Simulation summary

tetragonal NaZnGe (space group No. 129)
functional: PBEsol
cell volume per atom: 19.9 Å³/atom